First-principles data

DFT (r2SCAN) gives LaCu2Al [P63/mmc] a mean Bader basin volume (La) of 24.6 Å³, a mean Bader basin volume (Cu) of 20.5 Å³ and a mean Bader basin volume (Al) of 13.8 Å³.
r²SCAN+U gives ZnFeSnO<sub>4</sub> [P4<sub>1</sub>22, No. 91] a mean Bader basin volume (Zn) of 11.2 Å³, a mean Bader basin volume (Fe) of 9.3 Å³, a mean Bader basin volume (Sn) of 9.8 Å³ and a mean Bader basin volume (O) of 13.0 Å³.
r²SCAN+rVV10 predicts that C<sub>12</sub>H<sub>17</sub>IO<sub>3</sub> [P2<sub>1</sub>, No. 4] has a mean Bader basin volume (C) of 8.2 Å³, a mean Bader basin volume (H) of 6.4 Å³, a mean Bader basin volume (O) of 15.5 Å³ and a mean Bader basin volume (I) of 48.2 Å³.
r²SCAN+rVV10 gives C10H10AgN3O5 [P-1, triclinic] a mean Bader basin volume (Ag) of 23.3 Å³, a mean Bader basin volume (C) of 9.9 Å³, a mean Bader basin volume (O) of 15.7 Å³, a mean Bader basin volume (N) of 10.3 Å³ and a mean Bader basin volume (H) of 5.0 Å³.
r²SCAN+rVV10 gives Rb<sub>2</sub>Sc<sub>2</sub>SnS<sub>6</sub> [C2/m, No. 12] a mean Bader basin volume (Rb) of 27.5 Å³, a mean Bader basin volume (Sc) of 10.1 Å³, a mean Bader basin volume (Sn) of 14.4 Å³ and a mean Bader basin volume (S) of 30.9 Å³.
DFT (r2SCAN) predicts that Mg<sub>2</sub>IrAg<sub>2</sub> [I4/mmm, No. 139] has a mean Bader basin volume (Mg) of 5.4 Å³, a mean Bader basin volume (Ir) of 28.3 Å³ and a mean Bader basin volume (Ag) of 21.6 Å³.
DFT (r2SCAN) predicts that Y<sub>4</sub>AuGa<sub>12</sub> [Im-3m, No. 229] has a mean Bader basin volume (Y) of 15.8 Å³, a mean Bader basin volume (Au) of 24.9 Å³ and a mean Bader basin volume (Ga) of 19.4 Å³.
r²SCAN+rVV10 gives RbGaSnTe<sub>3</sub> [Cmcm, No. 63] a mean Bader basin volume (Rb) of 29.6 Å³, a mean Bader basin volume (Ga) of 18.0 Å³, a mean Bader basin volume (Sn) of 24.2 Å³ and a mean Bader basin volume (Te) of 45.7 Å³.
DFT (r2SCAN) gives Y<sub>11</sub>Ta<sub>5</sub>O<sub>28</sub> [C2/m, No. 12] a mean Bader basin volume (Y) of 12.3 Å³, a mean Bader basin volume (Ta) of 10.2 Å³ and a mean Bader basin volume (O) of 13.7 Å³.
DFT (r2SCAN) predicts that Pb<sub>2</sub>P<sub>3</sub>O<sub>10</sub> [Cm, No. 8] has a mean Bader basin volume (Pb) of 19.9 Å³, a mean Bader basin volume (P) of 2.9 Å³ and a mean Bader basin volume (O) of 15.1 Å³.
DFT (r2SCAN) gives Y2Pt3Sn5 [Ibam] a mean Bader basin volume (Y) of 17.9 Å³, a mean Bader basin volume (Pt) of 26.1 Å³ and a mean Bader basin volume (Sn) of 22.7 Å³.
DFT (r2SCAN) predicts that Nb<sub>2</sub>P<sub>5</sub> [Pnma, No. 62] has a mean Bader basin volume (Nb) of 12.7 Å³ and a mean Bader basin volume (P) of 17.4 Å³.
DFT (r2SCAN) gives Fe<sub>4</sub>CoAl [P4/mmm, No. 123] a mean Bader basin volume (Fe) of 13.0 Å³, a mean Bader basin volume (Co) of 12.2 Å³ and a mean Bader basin volume (Al) of 7.1 Å³.
r²SCAN+rVV10 gives MgZnTe2 [R3m] a mean Bader basin volume (Mg) of 7.4 Å³, a mean Bader basin volume (Zn) of 17.4 Å³ and a mean Bader basin volume (Te) of 49.0 Å³.
DFT (r2SCAN) gives BaNi5Sn2 [Immm] a mean Bader basin volume (Ba) of 23.4 Å³, a mean Bader basin volume (Ni) of 14.6 Å³ and a mean Bader basin volume (Sn) of 21.5 Å³.
r²SCAN+U gives CrTiV2O6 [R3] a mean Bader basin volume (Cr) of 7.8 Å³, a mean Bader basin volume (Ti) of 7.0 Å³, a mean Bader basin volume (V) of 8.4 Å³ and a mean Bader basin volume (O) of 11.6 Å³.
DFT (r2SCAN) gives Cr<sub>3</sub>Rh<sub>3</sub>Ir<sub>2</sub> [Immm, No. 71] a mean Bader basin volume (Cr) of 10.0 Å³, a mean Bader basin volume (Rh) of 15.9 Å³ and a mean Bader basin volume (Ir) of 16.0 Å³.
r²SCAN+rVV10 gives Cs<sub>4</sub>CuAuP<sub>2</sub> [C2/m, No. 12] a mean Bader basin volume (Cs) of 35.7 Å³, a mean Bader basin volume (Cu) of 21.6 Å³, a mean Bader basin volume (Au) of 30.6 Å³ and a mean Bader basin volume (P) of 33.1 Å³.
DFT (r2SCAN) predicts that Fe<sub>2</sub>AlGe [Fm-3m, No. 225] has a mean Bader basin volume (Fe) of 13.9 Å³, a mean Bader basin volume (Al) of 5.1 Å³ and a mean Bader basin volume (Ge) of 14.0 Å³.
r²SCAN+U predicts that MgCrP<sub>2</sub>O<sub>7</sub> [P-1, No. 2] has a mean Bader basin volume (Mg) of 5.3 Å³, a mean Bader basin volume (Cr) of 11.9 Å³, a mean Bader basin volume (P) of 2.8 Å³ and a mean Bader basin volume (O) of 15.2 Å³.
DFT (r2SCAN) gives Mn3Pd4Pt [Cmmm] a mean Bader basin volume (Mn) of 11.1 Å³, a mean Bader basin volume (Pd) of 16.8 Å³ and a mean Bader basin volume (Pt) of 18.4 Å³.
DFT (r2SCAN) gives Cu2HfTe2Se [C2/m] a mean Bader basin volume (Cu) of 14.7 Å³, a mean Bader basin volume (Hf) of 14.4 Å³, a mean Bader basin volume (Te) of 35.6 Å³ and a mean Bader basin volume (Se) of 30.3 Å³.
DFT (r2SCAN) predicts that CePtSi<sub>2</sub> [Cmcm, No. 63] has a mean Bader basin volume (Ce) of 20.3 Å³, a mean Bader basin volume (Pt) of 24.2 Å³ and a mean Bader basin volume (Si) of 15.8 Å³.
r²SCAN+rVV10 predicts that LiAg<sub>2</sub>PdBr<sub>6</sub> [P1, No. 1] has a mean Bader basin volume (Li) of 3.9 Å³, a mean Bader basin volume (Ag) of 21.6 Å³, a mean Bader basin volume (Pd) of 15.6 Å³ and a mean Bader basin volume (Br) of 32.6 Å³.